{"compound": "EuAgSeF", "space_group": "P4/nmm", "method": "r2SCAN", "mean Bader basin volume (Ag) [Å³]": 19.1, "mean Bader basin volume (Eu) [Å³]": 18.8, "mean Bader basin volume (Se) [Å³]": 27.9, "mean Bader basin volume (F) [Å³]": 13.2}
{"compound": "orthorhombic WCrMn", "space_group": "Imma, #74", "method": "r2SCAN", "mean Bader basin volume (W) [Å³]": 16.6, "mean Bader basin volume (Cr) [Å³]": 10.7, "mean Bader basin volume (Mn) [Å³]": 11.3}
{"compound": "trigonal YMg2Rh3", "space_group": "P-3m1, #164", "method": "r2SCAN", "mean Bader basin volume (Y) [Å³]": 13.3, "mean Bader basin volume (Mg) [Å³]": 5.5, "mean Bader basin volume (Rh) [Å³]": 24.9}
{"compound": "Y2FeGa", "space_group": "P4/mmm", "method": "r2SCAN", "mean Bader basin volume (Y) [Å³]": 17.0, "mean Bader basin volume (Fe) [Å³]": 26.0, "mean Bader basin volume (Ga) [Å³]": 28.4}
{"compound": "cubic NaBaFeAmO6", "space_group": "F-43m, #216", "method": "r2SCAN+U", "mean Bader basin volume (Na) [Å³]": 9.5, "mean Bader basin volume (Ba) [Å³]": 21.3, "mean Bader basin volume (Fe) [Å³]": 7.3, "mean Bader basin volume (Am) [Å³]": 13.5, "mean Bader basin volume (O) [Å³]": 13.9}
{"compound": "triclinic Sr4ZnIr3O12", "space_group": "P-1, #2", "method": "r2SCAN", "mean Bader basin volume (Sr) [Å³]": 15.4, "mean Bader basin volume (Zn) [Å³]": 8.0, "mean Bader basin volume (Ir) [Å³]": 11.6, "mean Bader basin volume (O) [Å³]": 11.8}
{"compound": "tetragonal RaIF", "space_group": "P4/nmm, #129", "method": "r2SCAN+rVV10", "mean Bader basin volume (Ra) [Å³]": 29.0, "mean Bader basin volume (I) [Å³]": 47.4, "mean Bader basin volume (F) [Å³]": 15.1}
{"compound": "K2NiF4-type Sr2FeO4", "method": "r2SCAN+U", "mean Bader basin volume (Sr) [Å³]": 16.1, "mean Bader basin volume (Fe) [Å³]": 6.7, "mean Bader basin volume (O) [Å³]": 13.4}
{"compound": "monoclinic GaUCl5", "space_group": "C2/c, #15", "method": "r2SCAN+U", "mean Bader basin volume (Ga) [Å³]": 26.1, "mean Bader basin volume (U) [Å³]": 19.2, "mean Bader basin volume (Cl) [Å³]": 34.9}
{"compound": "orthorhombic Sc5Rh6Sn", "space_group": "Cmmm, #65", "method": "r2SCAN", "mean Bader basin volume (Sc) [Å³]": 10.0, "mean Bader basin volume (Rh) [Å³]": 21.7, "mean Bader basin volume (Sn) [Å³]": 17.6}
{"compound": "monoclinic Y2In2Ga", "space_group": "C2/m, #12", "method": "r2SCAN", "mean Bader basin volume (Y) [Å³]": 18.4, "mean Bader basin volume (In) [Å³]": 31.4, "mean Bader basin volume (Ga) [Å³]": 25.1}
{"compound": "monoclinic Pd5Ag2Bi2", "space_group": "C2/m, #12", "method": "r2SCAN", "mean Bader basin volume (Pd) [Å³]": 17.3, "mean Bader basin volume (Ag) [Å³]": 17.3, "mean Bader basin volume (Bi) [Å³]": 21.5}
{"compound": "tetragonal La6CoNiSn2", "space_group": "I4/mmm, #139", "method": "r2SCAN", "mean Bader basin volume (La) [Å³]": 26.4, "mean Bader basin volume (Co) [Å³]": 19.9, "mean Bader basin volume (Ni) [Å³]": 21.2, "mean Bader basin volume (Sn) [Å³]": 52.4}
{"compound": "monoclinic MgSi", "space_group": "P21/m, #11", "method": "r2SCAN", "mean Bader basin volume (Mg) [Å³]": 6.8, "mean Bader basin volume (Si) [Å³]": 31.0}
{"compound": "monoclinic Sr3Pt3Cu", "space_group": "C2/m, #12", "method": "r2SCAN", "mean Bader basin volume (Sr) [Å³]": 19.4, "mean Bader basin volume (Pt) [Å³]": 32.5, "mean Bader basin volume (Cu) [Å³]": 18.1}
{"compound": "monoclinic InCrF6", "space_group": "C2/m, #12", "method": "r2SCAN+U+rVV10", "mean Bader basin volume (In) [Å³]": 11.3, "mean Bader basin volume (Cr) [Å³]": 7.5, "mean Bader basin volume (F) [Å³]": 13.6}
{"compound": "tetragonal AcOI", "space_group": "P4/nmm, #129", "method": "r2SCAN+rVV10", "mean Bader basin volume (Ac) [Å³]": 23.4, "mean Bader basin volume (O) [Å³]": 14.4, "mean Bader basin volume (I) [Å³]": 45.7}
{"compound": "trigonal Rb2LiCoBr6", "space_group": "P-3m1, #164", "method": "r2SCAN+U+rVV10", "mean Bader basin volume (Rb) [Å³]": 28.8, "mean Bader basin volume (Li) [Å³]": 3.6, "mean Bader basin volume (Co) [Å³]": 10.5, "mean Bader basin volume (Br) [Å³]": 36.1}
{"compound": "tetragonal SrPd4Si4", "space_group": "P42/nmc, #137", "method": "r2SCAN", "mean Bader basin volume (Sr) [Å³]": 17.9, "mean Bader basin volume (Pd) [Å³]": 19.0, "mean Bader basin volume (Si) [Å³]": 14.5}
{"compound": "orthorhombic RaPuS3", "space_group": "Pnma, #62", "method": "r2SCAN+rVV10", "mean Bader basin volume (Ra) [Å³]": 31.3, "mean Bader basin volume (Pu) [Å³]": 18.4, "mean Bader basin volume (S) [Å³]": 30.6}
{"compound": "cubic CoIrGa2", "space_group": "Fm-3m, #225", "method": "r2SCAN", "mean Bader basin volume (Co) [Å³]": 11.4, "mean Bader basin volume (Ir) [Å³]": 19.4, "mean Bader basin volume (Ga) [Å³]": 10.7}
{"compound": "orthorhombic Sc7Co2Te2", "space_group": "Imm2, #44", "method": "r2SCAN", "mean Bader basin volume (Sc) [Å³]": 13.9, "mean Bader basin volume (Co) [Å³]": 32.7, "mean Bader basin volume (Te) [Å³]": 35.9}
{"compound": "monoclinic AgCuSb2Se4", "space_group": "C2, #5", "method": "r2SCAN+rVV10", "mean Bader basin volume (Ag) [Å³]": 22.1, "mean Bader basin volume (Cu) [Å³]": 15.0, "mean Bader basin volume (Sb) [Å³]": 23.9, "mean Bader basin volume (Se) [Å³]": 27.8}
{"compound": "NaYbCl4", "space_group": "P2/c", "method": "r2SCAN+rVV10", "mean Bader basin volume (Na) [Å³]": 9.1, "mean Bader basin volume (Yb) [Å³]": 13.9, "mean Bader basin volume (Cl) [Å³]": 33.1}
{"compound": "CaPtGe", "space_group": "P21/c", "method": "r2SCAN", "mean Bader basin volume (Ca) [Å³]": 13.8, "mean Bader basin volume (Pt) [Å³]": 27.8, "mean Bader basin volume (Ge) [Å³]": 20.7}
{"compound": "monoclinic Y6AgSe5", "space_group": "C2/m, #12", "method": "r2SCAN", "mean Bader basin volume (Ag) [Å³]": 35.4, "mean Bader basin volume (Y) [Å³]": 16.3, "mean Bader basin volume (Se) [Å³]": 31.9}
{"compound": "triclinic TlSb2Cl7", "space_group": "P-1, #2", "method": "r2SCAN+rVV10", "mean Bader basin volume (Tl) [Å³]": 30.9, "mean Bader basin volume (Sb) [Å³]": 20.5, "mean Bader basin volume (Cl) [Å³]": 30.7}
{"compound": "orthorhombic Hf5Ir2In4", "space_group": "Pbam, #55", "method": "r2SCAN", "mean Bader basin volume (Hf) [Å³]": 15.9, "mean Bader basin volume (Ir) [Å³]": 24.6, "mean Bader basin volume (In) [Å³]": 23.5}
{"compound": "monoclinic Tl2Sn3Se6", "space_group": "C2/m, #12", "method": "r2SCAN+rVV10", "mean Bader basin volume (Tl) [Å³]": 30.6, "mean Bader basin volume (Sn) [Å³]": 18.8, "mean Bader basin volume (Se) [Å³]": 31.9}
{"compound": "YMg2S3", "space_group": "P-3m1", "method": "r2SCAN", "mean Bader basin volume (Y) [Å³]": 15.5, "mean Bader basin volume (Mg) [Å³]": 5.7, "mean Bader basin volume (S) [Å³]": 28.8}
{"compound": "monoclinic SrCa3Cu2O6", "space_group": "Cm, #8", "method": "r2SCAN+U", "mean Bader basin volume (Sr) [Å³]": 15.4, "mean Bader basin volume (Ca) [Å³]": 11.7, "mean Bader basin volume (Cu) [Å³]": 11.4, "mean Bader basin volume (O) [Å³]": 13.7}
{"compound": "CaCu4ZnGa2", "space_group": "R-3m", "method": "r2SCAN", "mean Bader basin volume (Ca) [Å³]": 14.4, "mean Bader basin volume (Cu) [Å³]": 16.0, "mean Bader basin volume (Zn) [Å³]": 12.2, "mean Bader basin volume (Ga) [Å³]": 17.8}